First-principles data

compound  symmetry  theory  remark  magnetic moment [μB per formula unit]
Mo2MnVPt4  Cmmm  AM05  another spin order may be lower  2.49
CaZn7Ge8Te8O48  P312  r²SCANh  -  0.00
tetragonal MnPt4Zn  P4/mmm, #123  r²SCAN  not the ground state  4.45
CsPuBr2Cl6  P-1  r²SCAN+rVV10  -  3.0
orthorhombic CrRh5  Cmmm, #65  GGA-PBEsol  -  0.70
rock-salt yttrium monotelluride  Fm-3m, #225  GGA-PBEsol  -  0.00
cubic RhCo  Pm-3m, #221  r²SCAN  -  3.30
orthorhombic TlMn4AsS3  Amm2, #38  r²SCAN  -  0.00
cubic HfFe4Ga  F-43m, #216  r²SCAN  -  7.91
rhombohedral MgPt4In4  R-3m, #166  GGA-PBE  -  0.00
hexagonal TaV4N5  P-6m2, #187  r²SCAN  -  0.00
monoclinic TaMo5N9  Cm, #8  r²SCAN  -  0.00
monoclinic SrSiN2  P2_1/c, #14  r²SCAN  -  0.00
monoclinic Ba4Pd11Cd2  C2/m, #12  r²SCAN  -  0.00
trigonal Zn4In8Se15S  P3m1, #156  r²SCAN  -  0.00
FeMoO4Cl  P4/nmm  PBEsol+SOC  not the ground state  5.00
B2 VFe  -  r²SCAN  doubtful  0.76
NaCl-type plutonium monobismuthide  -  r²SCAN  not the ground state  5.05
cubic perovskite potassium nickel trifluoride  Pm-3m, #221  HSE  -  0.00
orthorhombic actinium oxyiodide  Pnma, #62  GGA-PBE  -  0.00
β-NiB4O7  -  r²SCAN+U  -  0.00
orthorhombic In2CuCrS4  Amm2, #38  r²SCAN  another spin order may be lower  4.83
La6Nb5SiO24  P-1  r²SCAN  the magnetic order is undecided  1.00
orthorhombic MnCoZn4  Immm, #71  HSE12  another spin order may be lower  6.05